First-principles data

| Formula | Space group | Functional | Field gradient Vzz at Br [10²¹ V/m²] | Asymmetry η of the gradient at Br | Quadrupole resonance frequency of ⁷⁹Br [MHz] | Quadrupole coupling of ⁷⁹Br [MHz] |
|---|---|---|---|---|---|---|
| Br2Cl5Cu | P2/c, no. 13 | r2SCAN+rVV10 | 121.46 | 0.04 | 453.4 | 906.7 |